Simulation summary

r²SCAN+rVV10 with HSE06 band edges gives a vacant In site (Va_In) in chalcopyrite In₀.₅Al₀.₅As (I4̄2d) (optimal growth conditions for forming the defect) (remark: further charges may be stable) a defect formation energy with EF halfway between the VBM and CBM of 2.94 eV. r²SCAN with HSE06 band edges gives B-site Si (Si_B) in huntite-type neodymium gallium borate (9e (0.44, 0, 0.5), under optimal growth conditions for forming this defect) (remark: further charges may be stable) a defect formation energy with EF halfway between the VBM and CBM of 1.37 eV. r²SCAN with HSE06 band edges gives a vacant As site (Va_As) in ordered MgSiAs₁.₅P₀.₅ (C2) (2a site (0, 0.7, 0), most favorable growth conditions for the defect) a defect formation energy with EF halfway between the VBM and CBM of 2.85 eV. r²SCAN with HSE06 band edges predicts that an In-on-Sc antisite (In_Sc) in In1 O3 Sc1 (R3̄) (optimal growth conditions for forming the defect) has a defect formation energy with EF halfway between the VBM and CBM of 0.07 eV. r²SCAN with HSE06 band edges predicts that a Cu-on-Cd antisite (Cu_Cd) in černýite (copper cadmium tin sulfide) (optimal growth conditions for forming the defect) has a defect formation energy with EF halfway between the VBM and CBM of 0.31 eV. r²SCAN+rVV10 with HSE06 band edges predicts that a vacant I site (Va_I) in laurionite-type barium hydroxide iodide (optimal growth conditions for forming the defect) has a defect formation energy with EF halfway between the VBM and CBM of 0.72 eV. r²SCAN with HSE06 band edges predicts that interstitial In (Inᵢ) in In5 Rb1 S8 (C2/m) (optimal growth conditions for forming the defect) (remark: further charges may be stable) has a defect formation energy with EF halfway between the VBM and CBM of 0.12 eV. r²SCAN with HSE06 band edges predicts that Li on Mg's site in MgZn7Se8 (F-43m) (in the growth that favours it most) has a defect formation energy with EF halfway between the VBM and CBM of -0.01 eV. r²SCAN with HSE06 band edges gives Cr on Zn's site in YZnAsO (P4/nmm) (in the growth that favours it most) (remark: further charges may be stable) a defect formation energy with EF halfway between the VBM and CBM of 0.32 eV. r²SCAN+rVV10 with HSE06 band edges gives interstitial Te in AgInTe2 (I-42d) (in the growth that favours it most) a defect formation energy with EF halfway between the VBM and CBM of 1.62 eV. r²SCAN with HSE06 band edges predicts that O-site F (F_O) in O8 Sn1 Sr1 V2 (C2/c) (Wyckoff position 8f (0.04, 0.28, 0.09), at the chemical potential limit most favorable to the defect) has a defect formation energy with EF halfway between the VBM and CBM of 0.30 eV. r²SCAN+rVV10 with HSE06 band edges predicts that In on Mg's site in CuMgInTe3 (Cm) (in the growth that favours it most) has a defect formation energy with EF halfway between the VBM and CBM of 0.13 eV. r²SCAN with HSE06 band edges predicts that a vacant Ga site (Va_Ga) in ordered Ga₀.₇₅Al₀.₂₅P (P4̄3m) (optimal growth conditions for forming the defect) has a defect formation energy with EF halfway between the VBM and CBM of 3.23 eV. r²SCAN with HSE06 band edges predicts that interstitial S in Na2Cu4S3 (C2/m) (in the growth that favours it most) (remark: further charges may be stable) has a defect formation energy with EF halfway between the VBM and CBM of 1.83 eV. r²SCAN with HSE06 band edges gives O-site Cl (Cl_O) in dibismuth trimolybdenum dodecaoxide (Bi₂Mo₃O₁₂) (P2₁/c) (4e (0.38, 0.21, 0.43), under optimal growth conditions for forming this defect) (remark: further charges may be stable) a defect formation energy with EF halfway between the VBM and CBM of 0.41 eV. r²SCAN with HSE06 band edges predicts that Mg-site Li (Li_Mg) in ordered Mg₀.₅Cd₀.₅O (R3̄m) (optimal growth conditions for forming the defect) has a defect formation energy with EF halfway between the VBM and CBM of 0.63 eV.